First-principles data

CaGaSn [P6$_{3}$/mmc, no. 194] by DFT (r2SCAN) → distance to the convex hull 0.0 meV/atom, crystal binding energy relative to isolated atoms 3.32 eV/atom, total DOS at the Fermi energy 0.10 per eV per atom, unenhanced Sommerfeld coefficient γ 0.69 mJ/(mol K²), ρ 4.95 g/cm3, ΔH$_{f}$ (incl. SOC) -0.596 eV/atom
Sc$_{4}$MgPdGa$_{2}$ [R-3m, no. 166] by DFT (r2SCAN) → distance to the convex hull 33 meV/atom, crystal binding energy relative to isolated atoms 4.05 eV/atom, total DOS at the Fermi energy 0.42 per eV per atom, unenhanced Sommerfeld coefficient γ 7.84 mJ/(mol K²), ρ 4.84 g/cm3